Nb8Ni3Ru in C2/m ((001) biaxial strain, ε = -2%) was studied in HSE, where its theoretical electronic band gap equals 0.00 eV. Hf2TiSiO8 in P2/m (under 3 GPa pressure) was studied in HSE, where its theoretical electronic band gap equals 3.77 eV.